DFT results

With r2SCAN, we obtain for corundum-type V$_2$O$_3$ a cell volume (hexagonal axes) of 297.3 Å³, a number of formula units Z of 6 and a volume per atom of 9.910 Å³.
With r2SCAN, we obtain for LaRhPtGeSi [P4/nmm] a unit cell volume (10 atoms) of 184.2 Å³.
With SevenNet-0 (machine-learned potential), we obtain for Pb2HfSnO6 [P4/mmm] a unit cell volume (10 atoms) of 141.8 Å³.
With MS-PBEl, we obtain for Li2CaOTe [P4/mmm] a volume of the unit cell (5 atoms) of 89.95 Å³.
Calculations on NiAs-type NiBi [P63/mmc] with r²SCAN+SOC yield a cell volume (Z = 2) of 77.11 Å³ and a volume per atom of 19.28 Å³.
Calculations on Hf2TiN2 [P63mc] with r2SCAN yield a volume of the unit cell (Z = 2) of 129.4 Å³.
With r2SCAN, we obtain for CrCo5 [P1] (remark: doubtful) a conventional cell volume of 65.31 Å³ and a number of formula units Z of 1.
Calculations on CuAl$_6$Sb$_2$ [P$\bar{6}$2m] with SG4 yield a cell volume V of 170.5 Å³ and a number of formula units Z of 1.
Calculations on Cs$_2$LiCrCl$_6$ [P$\bar{3}$m1] with r²SCAN+U+rVV10 yield a volume of the conventional unit cell of 261.9 Å³, a number of atoms in the cell of 10 and a volume per atom of 26.19 Å³.
With revTPSS, we obtain for Ba [P6$_3$/mmc] a volume of the unit cell (4 atoms) of 250.2 Å³ and a volume per atom of 62.55 Å³.
Calculations on LiBeAs [P4/nmm] with r2SCAN yield a unit cell volume of 86.52 Å³ and a number of atoms in the cell of 6.
Calculations on Sc$_4$IrIn$_3$ [P4/mmm] with r2SCAN yield a unit cell volume (8 atoms) of 167.1 Å³ and a volume per atom of 20.89 Å³.